Computed values

Calculations on the interface of Cd0.0625Mg0.9375Se0.9375Te0.0625 with MgSeTe (Te fraction 0.0625) (substrate: Hg0.6875Zn0.3125Se(001)) with HSE06+SOC yield a conduction band offset E_c(second layer) − E_c(first layer) of 0.122 eV, a valence band offset E_v(first layer) − E_v(second layer) of -0.00279 eV, a calculated E_g(first layer) of 3.07 eV and a calculated E_g(second layer) of 3.19 eV. Calculations on the interface of InGaAs (In fraction 0.875) with In0.125Al0.5625Ga0.3125Sb (substrate: AlSb(001)) with HSE06+SOC yield a conduction band offset E_c(second layer) − E_c(first layer) of 1.371 eV, a valence band offset E_v(first layer) − E_v(second layer) of -0.274 eV, a calculated E_g(first layer) of 0.119 eV and a calculated E_g(second layer) of 1.216 eV. Calculations on the interface of AlPSb (Sb fraction 0.25) with InAlP (In fraction 0.5) (substrate: GaAs(001)) with HSE06+SOC yield a conduction band offset E_c(second layer) − E_c(first layer) of 0.248 eV, a valence band offset E_v(first layer) − E_v(second layer) of 0.447 eV, a calculated E_g(first layer) of 1.504 eV and a calculated E_g(second layer) of 2.199 eV. With HSE06+SOC, we obtain for In0.5625Ga0.4375As0.5P0.5/In0.6875Al0.3125As0.5625P0.4375 on InP(001) a conduction band offset E_c(second layer) − E_c(first layer) of 0.248 eV, a valence band offset E_v(first layer) − E_v(second layer) of 0.148 eV, a calculated E_g(first layer) of 1.000 eV and a calculated E_g(second layer) of 1.395 eV. Calculations on the interface of InAlAs (In fraction 0.4375) with AlAsSb (Sb fraction 0.5) (substrate: InP(001)) with HSE06+SOC yield a conduction band offset E_c(second layer) − E_c(first layer) of 0.316 eV, a valence band offset E_v(first layer) − E_v(second layer) of -0.278 eV, a calculated E_g(first layer) of 1.528 eV and a calculated E_g(second layer) of 1.566 eV. Calculations on the interface of Ge with AlAsP (P fraction 0.0625) (substrate: GaAs(110)) with HSE06+SOC (remark: this method failed a lab check: barrier for electrons) yield a conduction band offset E_c(second layer) − E_c(first layer) of -0.019 eV. With a dielectric-dependent hybrid+SOC, we obtain for the interface of BaZrO3 with Ba0.5Pb0.5Zr0.5Sn0.5O3 (substrate: BaZrO3(001)) (remark: this method failed a lab check: barrier for electrons) a conduction band offset E_c(second layer) − E_c(first layer) of -0.208 eV. With HSE06+SOC, we obtain for the interface of InAlN (In fraction 0.3125) with InAlN (In fraction 0.1875) (substrate: GaN(0001)) a conduction band offset E_c(second layer) − E_c(first layer) of 0.554 eV, a calculated E_g(first layer) of 2.908 eV and a calculated E_g(second layer) of 3.668 eV. Calculations on the interface of InAlAs (In fraction 0.1875) with GeSn (Sn fraction 0.125) (substrate: Ge(110)) with HSE06+SOC (remark: this method failed a lab check: barrier for electrons) yield a conduction band offset E_c(second layer) − E_c(first layer) of -0.272 eV. Calculations on the interface of GaAs0.125P0.5625Sb0.3125 with Ge (substrate: GaAs(110)) with HSE06+SOC (remark: this method failed a lab check: barrier for electrons) yield a conduction band offset E_c(second layer) − E_c(first layer) of -0.330 eV. With HSE06+SOC, we obtain for the interface of Si0.28125Ge0.625Sn0.09375 with Ge (substrate: Ge(001)) a conduction band offset E_c(second layer) − E_c(first layer) of -0.039 eV, a valence band offset E_v(first layer) − E_v(second layer) of -0.088 eV, a calculated E_g(first layer) of 0.843 eV and a calculated E_g(second layer) of 0.716 eV. With HSE06+SOC, we obtain for the interface of InGaAs (In fraction 0.4375) with InAlP (In fraction 0.5) (substrate: In0.125Al0.875As(001)) a conduction band offset E_c(second layer) − E_c(first layer) of 0.516 eV, a valence band offset E_v(first layer) − E_v(second layer) of 0.833 eV, a calculated E_g(first layer) of 0.764 eV and a calculated E_g(second layer) of 2.11 eV. Calculations on AlAs0.75Sb0.25/GaAs0.4375Sb0.5625 on InP(001) with HSE06+SOC yield a conduction band offset E_c(second layer) − E_c(first layer) of -0.143 eV, a valence band offset E_v(first layer) − E_v(second layer) of -0.664 eV, a calculated E_g(first layer) of 1.500 eV and a calculated E_g(second layer) of 0.693 eV. Calculations on the interface of β-(Al0.25Ga0.75)2O3 with β-Al1.25In0.5Ga0.25O3 (substrate: β-(Al0.25Ga0.75)2O3(001)) with a dielectric-dependent hybrid+SOC yield a conduction band offset E_c(second layer) − E_c(first layer) of 0.039 eV, a calculated E_g(first layer) of 5.547 eV and a calculated E_g(second layer) of 5.603 eV. With HSE06+SOC, we obtain for the interface of Si with SiGe (Ge fraction 0.4375) (substrate: Si0.78125Ge0.21875(001)) a conduction band offset E_c(second layer) − E_c(first layer) of 0.290 eV, a valence band offset E_v(first layer) − E_v(second layer) of -0.347 eV, a calculated E_g(first layer) of 0.979 eV and a calculated E_g(second layer) of 0.922 eV. Calculations on the interface of PbTiO3 with CaZrO3 (substrate: PbTiO3(001)) with a dielectric-dependent hybrid+SOC (remark: this method failed a lab check: barrier for electrons) yield a conduction band offset E_c(second layer) − E_c(first layer) of 2.313 eV. Calculations on the interface of ZnSe with GaAsP (P fraction 0.125) (substrate: GaAs0.875P0.125(110)) with HSE06+SOC (remark: this method failed a lab check: barrier for electrons) yield a conduction band offset E_c(second layer) − E_c(first layer) of 0.012 eV. With HSE06+SOC, we obtain for the interface of Si with SiGe (Ge fraction 0.5625) (substrate: Si0.25Ge0.75(001)) a conduction band offset E_c(second layer) − E_c(first layer) of 0.501 eV, a valence band offset E_v(first layer) − E_v(second layer) of -0.274 eV, a calculated E_g(first layer) of 0.627 eV and a calculated E_g(second layer) of 0.855 eV. With HSE06+SOC, we obtain for the interface of SiGe (Ge fraction 0.03125) with SiGe (Ge fraction 0.5) (substrate: Si(001)) a conduction band offset E_c(second layer) − E_c(first layer) of 0.172 eV, a valence band offset E_v(first layer) − E_v(second layer) of -0.488 eV, a calculated E_g(first layer) of 1.097 eV and a calculated E_g(second layer) of 0.781 eV. Calculations on the interface of LaAlO3 with SrTiO3 (substrate: LSAT(001)) with a dielectric-dependent hybrid+SOC (remark: this method failed a lab check: barrier for electrons) yield a conduction band offset E_c(second layer) − E_c(first layer) of -1.738 eV. With HSE06+SOC, we obtain for the interface of ZnSTe (Te fraction 0.75) with CdSSe (Se fraction 0.9375) (substrate: GaSb(001)) a conduction band offset E_c(second layer) − E_c(first layer) of -0.954 eV, a valence band offset E_v(first layer) − E_v(second layer) of 0.734 eV, a calculated E_g(first layer) of 1.631 eV and a calculated E_g(second layer) of 1.412 eV. With HSE06+SOC, we obtain for InAs0.3125P0.6875/InAs0.1875P0.8125 on InP(001) a conduction band offset E_c(second layer) − E_c(first layer) of 0.059 eV, a valence band offset E_v(first layer) − E_v(second layer) of 0.088 eV, a calculated E_g(first layer) of 1.020 eV and a calculated E_g(second layer) of 1.166 eV. With HSE06+SOC, we obtain for the interface of InAlAs (In fraction 0.875) with InGaAs (In fraction 0.625) (substrate: In0.9375Ga0.0625As(001)) a conduction band offset E_c(second layer) − E_c(first layer) of -0.119 eV, a valence band offset E_v(first layer) − E_v(second layer) of -0.131 eV, a calculated E_g(first layer) of 0.530 eV and a calculated E_g(second layer) of 0.279 eV. With a dielectric-dependent hybrid+SOC, we obtain for the interface of NaTaO3 with K0.5Ag0.5NbO3 (substrate: K0.5Ag0.5NbO3(001)) (remark: this method failed a lab check: barrier for electrons) a conduction band offset E_c(second layer) − E_c(first layer) of -0.942 eV. With HSE06+SOC, we obtain for In0.5Al0.0625Ga0.4375As/Al0.625Ga0.375As0.25Sb0.75 on InP(001) a conduction band offset E_c(second layer) − E_c(first layer) of 0.897 eV, a valence band offset E_v(first layer) − E_v(second layer) of -0.437 eV, a calculated E_g(first layer) of 0.742 eV and a calculated E_g(second layer) of 1.20 eV. With HSE06+SOC, we obtain for Al0.375Ga0.625As/Zn0.375Mg0.625S on Ge(110) (remark: this method failed a lab check: barrier for electrons) a conduction band offset E_c(second layer) − E_c(first layer) of -0.069 eV. Calculations on the interface of SrHfO3 with Ba0.5Pb0.5SnO3 (substrate: LaInO3(001)) with a dielectric-dependent hybrid+SOC (remark: this method failed a lab check: barrier for electrons) yield a conduction band offset E_c(second layer) − E_c(first layer) of -3.107 eV. Calculations on the interface of In0.25Al0.0625Ga0.6875Sb with GaSb (substrate: GaSb(001)) with HSE06+SOC yield a conduction band offset E_c(second layer) − E_c(first layer) of 0.044 eV, a valence band offset E_v(first layer) − E_v(second layer) of 0.061 eV, a calculated E_g(first layer) of 0.484 eV and a calculated E_g(second layer) of 0.589 eV. With HSE06+SOC, we obtain for the interface of AlGaN (Al fraction 0.1875) with In0.25Al0.3125Ga0.4375N (substrate: Al0.1875Ga0.8125N(0001)) a conduction band offset E_c(second layer) − E_c(first layer) of -0.555 eV, a calculated E_g(first layer) of 3.60 eV and a calculated E_g(second layer) of 2.90 eV. With HSE06+SOC, we obtain for the interface of GaPSb (Sb fraction 0.75) with InAlP (In fraction 0.1875) (substrate: In0.1875Ga0.8125As(110)) a conduction band offset E_c(second layer) − E_c(first layer) of -0.0149 eV, a valence band offset E_v(first layer) − E_v(second layer) of 1.51 eV, a calculated E_g(first layer) of 0.528 eV and a calculated E_g(second layer) of 2.02 eV. With a dielectric-dependent hybrid+SOC, we obtain for the interface of Sr0.5Pb0.5HfO3 with LaScO3 (substrate: LaScO3(001)) (remark: this method failed a lab check: barrier for electrons) a conduction band offset E_c(second layer) − E_c(first layer) of 1.188 eV. With HSE06+SOC, we obtain for the interface of GaSb with InAs (substrate: AlAs0.1875Sb0.8125(001)) a conduction band offset E_c(second layer) − E_c(first layer) of -0.911 eV, a valence band offset E_v(first layer) − E_v(second layer) of 0.602 eV, a calculated E_g(first layer) of 0.616 eV and a calculated E_g(second layer) of 0.307 eV. Experiment gives the interface of GaSb with InAs a valence band offset of 0.51 eV (in size). Experiment gives the interface of InAs with GaSb a conduction band offset of 0.88 eV (GaSb's edge is the higher, 300 K).